Calculations on KVHFBr2 (Pmmm) with SevenNet-0 (machine-learned potential) yield a unit cell volume (6 atoms) of 136.3 Å³. Calculations on SnSi3CGe3 (Cm) with GGA-PBE yield a volume of the conventional unit cell (Z = 2) of 325.4 Å³.